Calculated properties

| formula | symmetry | case | theory | remark | result | measured |
|---|---|---|---|---|---|---|
| monoclinic lanthanum dititanate | - | fluorine-for-oxygen substitution (F_O), 2a (0.4, 0.76, 0.06), allowed μ_i giving the lowest defect ΔH_f | r2SCAN with HSE06 band edges | further charges may be stable | E_form (E_F at midgap) -1.40 eV | - |
| C12H18MoS6 | P-1 | - | r2SCAN+rVV10 | - | calculated bandgap energy 1.16 eV | - |
| Y2NiIrZn | Imm2 | - | r²SCAN | - | electric field gradient V_zz at Y -6.77 ×10²¹ V/m²; yttrium electric field gradient (EFG) asymmetry parameter 0.83; electric field gradient V_zz at Ni 6.31 ×10²¹ V/m²; nickel electric field gradient (EFG) asymmetry parameter 0.69; magnitude of the Ni quadrupole coupling constant 24.7 MHz; highest-frequency Ni NQR line 13.3 MHz | - |
| β-WB | Cmcm | W 4f core level, reference: tungsten, in space group 229 | r²SCAN | - | binding energy below the Fermi energy 31.73 eV; ΔBE 0.33 eV; initial-state core-level shift 0.49 eV; final-state contribution to the core-level shift -0.15 eV | - |
| zinc-blende ZnTe | - | - | vdW-DF3-opt2 | - | zone-center transverse-optic mode frequency ω_TO 175 cm⁻¹ | zone-centre TO phonon = 177 cm⁻¹ (300 K) |
| ordered Cs0.5K0.5CuI2 | I222 | - | r2SCAN+rVV10 | - | energy separation ΔE to the next valence band 0.19 eV | - |
| CaAgBiF6 | P4_2nm | conduction electrons | r2SCAN with spin–orbit coupling | The electrons are so heavy that they may hop rather than move in bands, which the calculation assumes | maximum PF/τ at room temperature 10 ×10¹⁰ W/(m K² s); maximum PF/τ at 600 K 13 ×10¹⁰ W/(m K² s); maximum PF/τ at 900 K 11 ×10¹⁰ W/(m K² s) | - |
| Y6In2O | Fm-3m | - | MACE-MPA-0 (machine-learned potential) | - | lowest ω_opt(Γ) (< 0 if imaginary) 49.44 cm⁻¹ | - |
| R-3m MgAl2Se4(0001) on Pna21 ZnCl2(110) | - | - | r2SCAN+rVV10 with HSE06 band edges | - | valence band lineup (film measured from the substrate) 3.07 eV; conduction band lineup (film measured from the substrate) -0.54 eV | - |
| Cs2NaVSe4 | P2_1/m | - | r2SCAN+rVV10 shifted to the HSE06 gap | - | refractive index at 589 nm in a direction 28° from the a axis 2.65; 589 nm refractive index for polarization 27° off the c-axis 2.74; refractive index n_b at 589 nm 2.98 | - |
| AgV3O8 | P21/m | - | r2SCAN shifted to the HSE06 gap | - | calculated onset energy in excess of the band gap E_g 0.25 eV; photon energy hν at the 10 per micron onset of direct absorption 3.35 eV; absorption coefficient at 589 nm from direct transitions 0.00 per μm; photovoltaic efficiency limit of a 0.5 μm film from direct optical transitions 14.7 % | - |
| pavonite (AgBi3S5) | - | conduction electrons | HSE06 with spin–orbit coupling | - | maximum PF/τ at room temperature 4.7 ×10¹⁰ W/(m K² s); maximum PF/τ at 600 K 9.8 ×10¹⁰ W/(m K² s); maximum PF/τ at 900 K 15 ×10¹⁰ W/(m K² s) | - |
| HfZrO4 | P21 | N on O's site, site 2a at 0.43 0.14 0.37 | r2SCAN with HSE06 band edges | further charges may be stable | ZPL position for electron capture by a center of charge 0 3.52 eV; lattice relaxation energy for electron capture by the 0 charge state 1.06 eV; ⟨ħω⟩ (e⁻ capture, initial q = 0) 54 meV; lower limit on the Huang–Rhys factor for electron capture by a center of charge 0 19.6; E_em (radiative e⁻ capture, initial charge 0) 2.46 eV | - |
| ScSi | Cmcm | - | r²SCAN | - | plasma energy ħω_p 3.30 eV; RMS Fermi velocity 4.02 ×10⁵ m/s; electrical resistivity times electron MFP 19.5 ×10⁻¹⁶ Ω m²; lowest Drude plasma frequency 2.86 eV; ω_p,max 3.89 eV; resistivity–mean free path product along the best axis 15.1 ×10⁻¹⁶ Ω m² | - |
| YCrOTe2 | C2/m | - | r²SCAN | - | Fermi-level DOS including spin-orbit effects 0.23 per eV per atom | - |
| V6IrGa | Amm2 | - | r²SCAN | - | imaginary dielectric function ε_2 (interband only) at 3 eV 26; imaginary dielectric function ε_2 (interband only) at 5 eV 10 | - |